Calculated properties

crystal & symmetry & functional & dimensionless Fröhlich hole–LO-phonon coupling strength & electron polaron coupling constant α \\
\hline
cubic ordered In$_{0.875}$Al$_{0.125}$Sb & F$\bar{4}$3m, cubic & r2SCAN & 0.12 & 0.031 \\
cubic strontium fluoride & Fm$\bar{3}$m, cubic & r2SCAN & 9.5 & 3.8 \\